Computed values

crystal; symmetry; theory; spin magnetization μ₀M [T]
orthorhombic Y₂CoRhGa; No. 44; r2SCAN + spin-orbit coupling; 0.12
tetragonal VPt₉Ga₂; No. 123; r2SCAN + spin-orbit coupling; 0.06
tetragonal Ti₂Ni₉Pd; No. 123; r2SCAN + spin-orbit coupling; 0.18
trigonal TiTaFe₄; No. 164; r2SCAN + spin-orbit coupling; 1.12